DFT results

| formula | space group | system | theory | remark | result | measured |
|---|---|---|---|---|---|---|
| PdSe2O5 | C2/c, no. 15 | - | r2SCAN+rVV10 | - | energy above hull 0.0 meV/atom; cohesive energy 3.74 eV/atom; density 4.98 g/cm³ | - |
| Ba-Ca-Au compound Ba2CaAu | P4mm, no. 99 | - | r²SCAN | - | cohesive energy 2.78 eV/atom; density 5.11 g/cm³; formation energy with spin-orbit coupling -0.390 eV/atom | - |
| HfZr5Si4 (hafnium zirconium silicide) | P4/m, no. 83 | - | r²SCAN | - | magnetic moment 0.0 μB per atom | - |
| SrCo2O4 (strontium cobalt oxide) | P21/m, no. 11 | - | r2SCAN+U | - | highest phonon frequency 689 cm-1; highest longitudinal phonon frequency at gamma 689 cm-1; mean phonon frequency 403 cm-1; Debye temperature of the mean phonon frequency 774 K; widest phonon gap 30 cm-1; zero point energy 75.0 meV/atom | - |
| Ba3Ga3As5 (barium gallium arsenide) | R-3c, no. 167 | - | r2SCAN+rVV10 | - | energy above hull 10 meV/atom; cohesive energy 3.79 eV/atom; density 5.18 g/cm³ | - |
| GaSbF6 | C2/m, no. 12 | - | r²SCAN | - | quadrupole coupling size (Sb) 13.3 MHz; highest NQR line (Sb) 4.00 MHz | - |
| PdCoO2/Si(110) Schottky junction | - | - | r2SCAN with HSE06 band edges | this method failed its lab check | electron barrier -0.05 eV; hole barrier 1.16 eV | - |
| C6H16FeN2O6P2 | P-1, no. 2 | - | r2SCAN+rVV10 | - | energy above hull 426 meV/atom; cohesive energy 4.09 eV/atom; density 1.81 g/cm³ | - |
| Mg2Ir5AlP2 (magnesium iridium aluminum phosphide) | P4/mbm, no. 127 | - | r²SCAN | - | mean Bader basin volume (Mg) 5.3 Å³; mean Bader basin volume (Ir) 21.0 Å³; mean Bader basin volume (Al) 5.6 Å³; mean Bader basin volume (P) 12.0 Å³ | - |
| Zr3TiS8 | R-3m | at 2 GPa | r2SCAN+rVV10 | - | volume 21 Å³ per atom | - |
| SiSF2 | Pnna, no. 52 | - | r2SCAN+rVV10 | - | density 2.22 g/cm³ | - |
| NaLi4ReO6 (sodium lithium rhenium oxide) | C2/m, no. 12 | - | r²SCAN | - | electron mass (at 8° from the normal to the bc plane) 1.9 m_e; electron mass (along b) 2.1 m_e; electron mass (at 8° from c) 5.0 m_e | - |
| K3O4F | I4/mmm | - | WC | doubtful: it includes the strain energy of another functional's geometry | formation energy -1.4 eV per atom | - |
| Na2AuF8 | C2/m | - | r²SCAN | - | magnetisation 0.076 T | - |
| K3Bi2ScS6 (potassium bismuth scandium sulfide) | C2/m, no. 12 | - | r2SCAN+rVV10 | - | energy above hull 5 meV/atom; cohesive energy 3.86 eV/atom; density 4.20 g/cm³; formation energy with spin-orbit coupling -1.255 eV/atom | - |
| Nb-Co-Pt compound NbCoPt2 | P4/mmm, no. 123 | - | r²SCAN | - | states at the Fermi level per eV per atom of its element (Nb 4d) 0.86; states at the Fermi level per eV per atom of its element (Co 3d) 0.46; states at the Fermi level per eV per atom of its element (Pt 5d) 0.24 | - |
| BeGe3N3F5 | P-31m, no. 162 | - | vdW-DF-cx | - | theoretical least direct gap 0.66 eV | - |
| Sc3Zn3N (scandium zinc nitride) | Fd-3m, no. 227 | - | r²SCAN | - | bulk modulus 112 GPa | - |
| PtAg3 | C2/m | - | HISS | - | lowest optical phonon at the zone centre (negative if imaginary) 75.77 cm⁻¹ | - |
| Sn2GeS3Se3 | P3m1, no. 156 | - | HSE06+D3(BJ) | - | theoretical widest gap near the Fermi level 0.948 eV; theoretical gap between filled and empty levels 0.948 eV | - |
| AgHgInBr4 (silver mercury indium bromide) | C2/m, no. 12 | - | r2SCAN+rVV10 | - | formation energy -0.6 eV per atom | - |
| Sr2CuRhO5 | Cmc21 | - | r2SCAN+U | - | field gradient Vzz (Cu) 7.62 ×10²¹ V/m²; field gradient's asymmetry (Cu) 0.89; quadrupole coupling size (Cu) 40.5 MHz; highest NQR line (Cu) 22.8 MHz; field gradient Vzz (Rh) 10.1 ×10²¹ V/m²; field gradient's asymmetry (Rh) 0.88 | - |
| GaAlN2 | P3m1 | (11-20) surface | r2SCAN+rVV10 | - | surface energy 2.4 J/m² | - |
| Li2CO3 | P63/mcm, no. 193 | - | r2SCAN shifted to the HSE06 gap | - | refractive index at long wavelengths 1.63; electronic permittivity 2.64; refractive index at 589 nm 1.64; birefringence at long wavelengths 0.169; birefringence at 589 nm 0.178; Abbe number 73 | Li2CO3 (monoclinic, C2/c): refractive index = 1.43 (at 589 nm, lower of two listed values) |